Computed values

r2SCAN+U run on TlYNi2O7 (space group Imma) finished: cell volume V = 471.7 Å³, number of formula units Z = 4, volume per atom = 10.72 Å³
PBEsol run on Bi2HfN2S2 (space group I4/mmm) finished: cell volume V = 255.5 Å³, number of atoms in the cell = 14